Ba3InO (Pm-3m) ((001) in-plane biaxial strain of +3%) was studied in PBEsol, where its ρ0 × λ (∥ c) equals 17.94 10⁻¹⁶ Ω m², its E_strain equals 8.962 meV per atom and its direction-averaged in-plane stress σip (positive for tension) equals 1.399 GPa. Within r2SCAN, Au3P2 (P-4m2) is found to have a ρ0 × λ (∥ c) of 17.00 10⁻¹⁶ Ω m². Ta2MoZn (P4/mmm) was studied in r2SCAN, where its ρ0 × λ (∥ c) equals 20.22 10⁻¹⁶ Ω m². Within r2SCAN, Lu3N2 (R-3m) is found to have a ρ0 × λ (∥ c) of 62.36 10⁻¹⁶ Ω m². Within PBEsol, yttrium palladium borocarbide (I4/mmm) is found to have a ρ0 × λ (∥ c) of 9.738 10⁻¹⁶ Ω m². Within r2SCAN, Au2Sn3In (P-6m2) is found to have a ρ0 × λ (∥ c) of 7.259 10⁻¹⁶ Ω m². SnTe (P42/mmc) (on the lattice of PtTe) was studied in r2SCAN, where its ρ0 × λ (∥ c) equals 12.10 10⁻¹⁶ Ω m².